DFT results

## wurtz-stannite SnCdAg₂S₄, recoil-free γ-ray resonance absorption by tin-119
r2SCAN+rVV10 results
isomer shift against CaSnO3 or SnO2 (Sn): 1.39 mm/s
quadrupole splitting (Sn): -0.10 mm/s
field gradient Vzz (Sn): 1.20 ×10²¹ V/m²
field gradient's asymmetry (Sn): 0.28

## SnRhTi₂ in P4/mmm, No. 123, recoil-free γ-ray resonance absorption by tin-119
r2SCAN meta-GGA results
isomer shift against CaSnO3 or SnO2 (Sn): 1.48 mm/s
quadrupole splitting (Sn): 0.67 mm/s
field gradient Vzz (Sn): -8.07 ×10²¹ V/m²
field gradient's asymmetry (Sn): 0.00

## SnMgAg₂Se₄ in I-42m, No. 121, recoil-free γ-ray resonance absorption by tin-119
r2SCAN+rVV10 results
isomer shift against CaSnO3 or SnO2 (Sn): 1.65 mm/s
quadrupole splitting (Sn): -0.13 mm/s
field gradient Vzz (Sn): 1.61 ×10²¹ V/m²
field gradient's asymmetry (Sn): 0.00

## SnSb₃P₄O₁₆ in Pm, No. 6, recoil-free γ-ray resonance absorption by tin-119
r2SCAN meta-GGA results
isomer shift against CaSnO3 or SnO2 (Sn): 1.67 mm/s
quadrupole splitting (Sn): 0.92 mm/s
field gradient Vzz (Sn): -10.8 ×10²¹ V/m²
field gradient's asymmetry (Sn): 0.36

## Au4In2SnBi in Fmmm, 119Sn Mössbauer spectrum
r2SCAN meta-GGA results
isomer shift against CaSnO3 or SnO2 (Sn): 2.35 mm/s
quadrupole splitting (Sn): 0.63 mm/s
field gradient Vzz (Sn): -6.95 ×10²¹ V/m²
field gradient's asymmetry (Sn): 0.74

## SnBi₆Te₁₀ in R-3m, No. 166, recoil-free γ-ray resonance absorption by tin-119
r2SCAN+rVV10 results
isomer shift against CaSnO3 or SnO2 (Sn): 3.52 mm/s
quadrupole splitting (Sn): -0.04 mm/s
field gradient Vzz (Sn): 0.52 ×10²¹ V/m²
field gradient's asymmetry (Sn): 0.00

## SnRhCoSc in F-43m, No. 216, recoil-free γ-ray resonance absorption by tin-119
r2SCAN meta-GGA results
isomer shift against CaSnO3 or SnO2 (Sn): 1.28 mm/s
quadrupole splitting (Sn): 0.00 mm/s
field gradient Vzz (Sn): 0.016 ×10²¹ V/m²
field gradient's asymmetry (Sn): 0.00

## cesium hexafluorostannate in P-3m1, No. 164, recoil-free γ-ray resonance absorption by tin-119
r2SCAN meta-GGA results
isomer shift against CaSnO3 or SnO2 (Sn): -0.24 mm/s
quadrupole splitting (Sn): -0.24 mm/s
field gradient Vzz (Sn): 2.94 ×10²¹ V/m²
field gradient's asymmetry (Sn): 0.00

## SnAuSm in P6₃mc, No. 186, recoil-free γ-ray resonance absorption by tin-119
r2SCAN meta-GGA results
isomer shift against CaSnO3 or SnO2 (Sn): 1.75 mm/s
quadrupole splitting (Sn): -0.71 mm/s
field gradient Vzz (Sn): 8.54 ×10²¹ V/m²
field gradient's asymmetry (Sn): 0.00

## SnMnK₂Te₄ in I-42m, No. 121, recoil-free γ-ray resonance absorption by tin-119
r2SCAN+rVV10 results
isomer shift against CaSnO3 or SnO2 (Sn): 1.84 mm/s
quadrupole splitting (Sn): 0.10 mm/s
field gradient Vzz (Sn): -1.15 ×10²¹ V/m²
field gradient's asymmetry (Sn): 0.00

## SnPuTl₂S₄ in P2/m, No. 10, recoil-free γ-ray resonance absorption by tin-119
r2SCAN+rVV10 results
isomer shift against CaSnO3 or SnO2 (Sn): 3.50 mm/s
quadrupole splitting (Sn): 0.11 mm/s
field gradient Vzz (Sn): -1.22 ×10²¹ V/m²
field gradient's asymmetry (Sn): 0.69

## SnRb₂Br₄ in Cmmm, No. 65, recoil-free γ-ray resonance absorption by tin-119
r2SCAN+rVV10 results
isomer shift against CaSnO3 or SnO2 (Sn): 4.25 mm/s
quadrupole splitting (Sn): -0.25 mm/s
field gradient Vzz (Sn): 2.73 ×10²¹ V/m²
field gradient's asymmetry (Sn): 0.88

## SnIn₃Ir in C2/m, No. 12, recoil-free γ-ray resonance absorption by tin-119
r2SCAN meta-GGA results
isomer shift against CaSnO3 or SnO2 (Sn): 2.13 mm/s
quadrupole splitting (Sn): -1.23 mm/s
field gradient Vzz (Sn): 14.8 ×10²¹ V/m²
field gradient's asymmetry (Sn): 0.18

## SnSrSiO₅ in C2/c, No. 15, recoil-free γ-ray resonance absorption by tin-119
r2SCAN meta-GGA results
isomer shift against CaSnO3 or SnO2 (Sn): 0.03 mm/s
quadrupole splitting (Sn): 1.74 mm/s
field gradient Vzz (Sn): -20.7 ×10²¹ V/m²
field gradient's asymmetry (Sn): 0.28

## Ta14NbSn in Cmmm, 119Sn Mössbauer spectrum
r2SCAN meta-GGA results
isomer shift against CaSnO3 or SnO2 (Sn): 1.32 mm/s
quadrupole splitting (Sn): 0.33 mm/s
field gradient Vzz (Sn): -3.44 ×10²¹ V/m²
field gradient's asymmetry (Sn): 0.97

## SnTiY in P4/nmm, No. 129, recoil-free γ-ray resonance absorption by tin-119
r2SCAN meta-GGA results
isomer shift against CaSnO3 or SnO2 (Sn): 1.70 mm/s
quadrupole splitting (Sn): -0.14 mm/s
field gradient Vzz (Sn): 1.65 ×10²¹ V/m²
field gradient's asymmetry (Sn): 0.00